DFT results

Task: estimate the r2SCAN+rVV10 result for Np1 Po4 Tb1 (space group Imm2, No. 44).
Answer: states at the Fermi level 0.37 per eV per atom

Q: What does r2SCAN+rVV10 with HSE06 band edges give for a Bi2O2S(011)/LaCuOSe(102) stack?
A: The valence offset (film less substrate) is -0.860 eV and the conduction offset (film less substrate) is -2.15 eV.

Q: What does HSE06 give for Ca3Si2O6(OH)2·2H2O (space group Cc, No. 9)?
A: The theoretical least direct gap is 6.63 eV and the theoretical band gap with spin-orbit coupling is 6.56 eV.

Q: What does PBEsol give for O2 W1 (space group Fm-3m, No. 225)?
A: The lowest optical phonon at the zone centre (negative if imaginary) is -180.1 cm⁻¹.

Task: estimate the r2SCAN+rVV10 result for Pt1 S8 Ti3 (space group R-3m, No. 166).
Answer: electron mass (in the ab plane) 0.37 m_e and electron mass (along c) 2.3 m_e

Task: estimate the r²SCAN result for ZrIn2Ga (space group I4/mmm) (at 1.5 GPa).
Answer: volume 20 Å³/atom

Q: What does r2SCAN+rVV10 with HSE06 band edges give for R-3c Al6Ge5(11-20) on Fd-3m Si(111)?
A: The valence offset (film less substrate) is 0.290 eV.

Q: What does HSE06 give for Er1 Mn2 O5 (space group Pbam, No. 55) (remark: 4f levels left out)?
A: The theoretical band gap is 3.0 eV.